Compound; Symmetry; Theory; Calculated band gap [eV]
ordered Cd0.2Zn0.8O; No. 119; r2SCAN0; 2.90